We ran DFT (PBE) on Ti3B8P6 [P-3m1] and found that its bulk modulus B0 is 173 GPa.
When Pt3Ir [Pm-3m] is calculated with DFT (PBEsol), the bulk modulus B0 is 315 GPa.
When cubic ZnTe is calculated with DFT (PBEsol), the bulk modulus B0 is 51 GPa. In the lab, it shows a bulk modulus of 52 GPa.
We ran DFT (PBEsol) on Al2CuNi [R3m] and found that its bulk modulus B0 is 125 GPa.
We ran MACE-MPA-0 (machine-learned potential) on TaVO4 [I-4m2] and found that its bulk modulus B0 is 143 GPa.
We ran MACE-MPA-0 (machine-learned potential) on RuHf2C [P6_3/mmc] and found that its bulk modulus B0 is 165 GPa.
We ran DFT (PBEsol) on cubic HgTe [F-43m] and found that its bulk modulus B0 is 42 GPa. Measurements on it find a bulk modulus of 47.59 GPa.
We ran DFT (PBEsol) on CuWTa2 [P4/mmm] and found that its bulk modulus B0 is 225 GPa.